DFT results

* tetragonal Ba2Gd2O5 (space group No. 99): DFT (r2SCAN) (remark: has imaginary modes) most imaginary phonon frequency -107 cm-1, highest phonon frequency 712 cm-1, highest longitudinal phonon frequency at gamma 692 cm-1
* TaSb2(10-1)/trigonal GeO2(10-11) interface: r2SCAN+rVV10 shortest distance across 1.99 Å
* triclinic Al2Si2B2O5N2(PO4)(OH) (space group No. 1): r2SCAN+rVV10 (remark: no self-trapped carrier was found) hole self-trapping energy 0.00 eV
* monoclinic Cs2BaCa2Se4 (space group No. 12): DFT (r2SCAN) density 3.730 g/cm³, mean distance to the nearest neighbour 3.071 Å, lattice constant a 18.00 Å, lattice constant b 4.855 Å, lattice constant c 8.592 Å, β of the conventional cell 108.6 °
* cubic Sr2AgAs (space group No. 225): PBE0 calculated band gap 0.75 eV
* triclinic C2H6PONSCl2 (space group No. 2): r2SCAN+rVV10 shifted to the HSE06 gap refractive index at long wavelengths 1.76, electronic permittivity 3.08, refractive index at 589 nm 1.79, birefringence at long wavelengths 0.098, birefringence at 589 nm 0.110, Abbe number 35
* ZrO(SO4) (space group Pnma): DFT (r2SCAN) hole mass (along b) 0.64 m_e
* Ac2GeBr2 (space group P-3m1): r2SCAN+rVV10 exfoliation energy 12.7 meV/Å², exfoliation energy 47 meV/atom, layer ionisation energy 4.71 eV, layer electron affinity 3.93 eV
* Rb6Na4Cu2BiSb3 (space group R-3m): r2SCAN+rVV10 density 4.13 g/cm³, energy above competing phases 24 meV/atom, cohesive energy 2.24 eV/atom
* corundum-type gallium oxide: DFT (r2SCAN) lattice thermal conductivity in its best direction at 300 K by the Boltzmann equation in r2SCAN 16.93 W/(m K)
* orthorhombic Ba3PdBi2 (space group No. 62): r2SCAN shifted to the HSE06 gap with spin–orbit coupling calculated onset above band gap 0.04 eV, onset of direct absorption at 10 per μm 1.32 eV, direct absorption at 589 nm 38 per μm, efficiency of an ideal solar cell 0.5 μm thick by direct absorption 13.6 %
* cubic Yb2RuH6 (space group No. 225), for T = 300 K: DFT (r2SCAN) frequency below which heat is carried in 100 nm grains (50%) 65 cm-1, frequency below which heat is carried in 100 nm grains (90%) 109 cm-1
* orthorhombic Mg2PdAg5 (space group No. 55): DFT (r2SCAN) volume 17.0 Å³ per atom
* rhombohedral YMg2Ni9 (space group No. 166): DFT (r2SCAN) (remark: metallic, and in good metals electrons carry most of the heat) bulk over shear modulus 2.06, longitudinal sound speed 5.88 km/s, transverse sound speed 3.19 km/s, mean sound speed 3.56 km/s, Debye temperature 450 K, minimum lattice thermal conductivity 1.2 W/(m K)
* RbReO4 (space group Pnma), (111) surface: r2SCAN+rVV10 surface energy 0.30 J/m²
* HfPdAgIn (space group F-43m): DFT (r2SCAN) mean Bader charge (Hf) 1.65 e, mean Bader charge (Pd) -1.16 e, mean Bader charge (Ag) -0.69 e, mean Bader charge (In) 0.20 e
* SrIrAl2 (space group Cmcm): DFT (r2SCAN) states at Fermi level with spin-orbit coupling 0.40 per eV per atom
* rhombohedral hafnium indium carbide (space group No. 160): DFT (r2SCAN) electrons per atom (filled shells, Hf 5d) 2.9, band centre from the Fermi level (filled shells, Hf 5d) -2.78 eV, electrons per atom (filled shells, In 5s) 1.1, band centre from the Fermi level (filled shells, In 5s) -5.43 eV, electrons per atom (filled shells, In 5p) 2.2, band centre from the Fermi level (filled shells, In 5p) -2.63 eV
* Hf2PdPt3 (space group Pmc21): DFT (r2SCAN) resistivity times mean free path along worst axis 47.0 ×10⁻¹⁶ Ω m²
* orthorhombic Ca2MgBi2 (space group No. 36): r2SCAN with spin–orbit coupling (remark: The undoped crystal's own electrons and holes change the coefficient by 10 μV/K or more up to 10¹⁸ per cm³ at 300 K, up to 10¹⁹ at 600 K and up to 10¹⁹ at 900 K, and the second set's often at heavier doping and lower temperature too. Those values, of which some even have their sign reversed, hang on the gap, and on giving electrons and holes the same relaxation time. r2SCAN usually makes a gap too narrow. HSE06 gives these bands a gap of 0.20 eV) undoped conductivity over relaxation time (300 K) 0.058 ×10¹⁸ per Ω m s, undoped conductivity over relaxation time (600 K) 0.60 ×10¹⁸ per Ω m s, undoped conductivity over relaxation time (900 K) 1.6 ×10¹⁸ per Ω m s
* rhombohedral CuSi15N32 (space group No. 148): PBE0 calculated band gap 1.51 eV
* Co5Ir (space group C2/m): r2SCAN with spin–orbit coupling spin magnetisation 1.75 T
* tetragonal Mg2Cd3ZnSe6 (space group No. 115): DFT (PBEsol) lowest optical phonon at the zone centre (negative if imaginary) 31.62 cm⁻¹
* SrMgIn (space group Pnma): DFT (r2SCAN) field gradient Vzz (Sr) 2.58 ×10²¹ V/m², field gradient's asymmetry (Sr) 0.29, quadrupole coupling size (Sr) 19.0 MHz, highest NQR line (Sr) 3.15 MHz, field gradient Vzz (Mg) 0.55 ×10²¹ V/m², field gradient's asymmetry (Mg) 0.19
* trigonal NiSi9 (space group No. 164): DFT (r2SCAN) volume 17.7 Å³ per atom
* orthorhombic Bi4Se3S3 (space group No. 26): r2SCAN and r2SCAN+rVV10 electronic permittivity 13.6, ionic permittivity 57.1, refractive index 3.69, birefringence 0.603, reflectance below the gap 0.329, electronic polarisability 51.3 Å³ per formula unit
* B-phase vanadium dioxide: DFT (r2SCAN) depth of absorption at 30.4 nm by TDDFT 18.1 nm, depth of absorption at 58.4 nm by TDDFT 8.9 nm, reflectance at 30.4 nm by TDDFT 0.50 %, reflectance at 58.4 nm by TDDFT 6.3 %
* triclinic TiNbSbO6 (space group No. 2), p-type transport: r2SCAN with spin–orbit coupling Seebeck coefficient at 600 K (doping 1e+18 per cm³) 674 μV/K, Seebeck coefficient at 600 K (doping 1e+19 per cm³) 476 μV/K, Seebeck coefficient at 600 K (doping 1e+20 per cm³) 280 μV/K, Seebeck coefficient at 600 K (doping 1e+21 per cm³) 103 μV/K
* monoclinic Tb2CoGe2 (space group No. 12): DFT (r2SCAN) field gradient Vzz (Co) 2.18 ×10²¹ V/m², field gradient's asymmetry (Co) 0.73, quadrupole coupling size (Co) 22.1 MHz, highest NQR line (Co) 4.47 MHz
* rhombohedral ScAgSe2 (space group No. 160), under uniaxial strain of +1.5% in the [0001] direction: PET-OMat-S+D3(BJ) (machine-learned potential) volume 23.2 Å³ per atom
* monoclinic Zr2Au6Zn (space group No. 12): DFT (r2SCAN) plasma frequency 3.59 eV, rms Fermi velocity 5.05 ×10⁵ m/s, resistivity times mean free path 21.8 ×10⁻¹⁶ Ω m², lowest plasma frequency 3.18 eV, highest plasma frequency 4.25 eV, resistivity times mean free path along best axis 17.2 ×10⁻¹⁶ Ω m²
* CuCm2O4 (space group I4/mmm): r2SCAN+U volume 13.4 Å³ per atom